ordered CdS0.4Se0.6 [Cm] was studied in Stillinger-Weber (force field), where its conventional cell volume equals 530.3 Å³ and its number of atoms in the cell equals 20. Within r2SCAN+rVV10, CuHg2InSe4 [I-42m] is found to have a unit cell volume (16 atoms) of 424.2 Å³. Ba3Ca2Bi2O2 (barium calcium bismuth oxide) [P-4m2] was studied in MACE-MPA-0 (machine-learned potential), where its unit cell volume equals 285.5 Å³ and its number of atoms in the cell equals 9. Cu2Pd4AuSn [Amm2] was studied in DFT-PBEsol, where its unit cell volume equals 235.8 Å³, its number of atoms in the cell equals 16 and its volume per atom equals 14.74 Å³. CrB-type NbB [Cmcm] was studied in BEEF-vdW, where its cell volume V equals 91.84 Å³, its number of atoms in the cell equals 8 and its volume per atom equals 11.48 Å³. Cs2ThBr6 (cesium thorium bromide) [Fm-3m] was studied in HSEsol, where its unit cell volume equals 1405 Å³, its number of atoms in the cell equals 36 and its volume per atom equals 39.04 Å³. K4O(CO3) [C2/m] was studied in DFT-r2SCAN, where its unit cell volume (Z = 4) equals 667.8 Å³ and its volume per atom equals 18.55 Å³. Within r2SCAN+rVV10, K4Y3UTe8 (potassium yttrium uranium telluride) [R-3m] is found to have a conventional cell volume (hexagonal axes, 48 atoms) of 1704 Å³. 2H-GaAs was studied in r2SCAN+rVV10, where its unit cell volume (Z = 2) equals 90.00 Å³. K3NbO2Se2 [Fmm2] was studied in DFT-r2SCAN, where its unit cell volume equals 949.2 Å³ and its number of atoms in the cell equals 32. Within HSEsol, Zr2C (zirconium carbide) [P-3m1] is found to have a volume of the conventional unit cell (Z = 1) of 50.90 Å³. Co2MnNi3O8 [R-3m] was studied in PBE+U, where its unit cell volume (hexagonal axes) equals 431.8 Å³ and its number of formula units Z equals 3.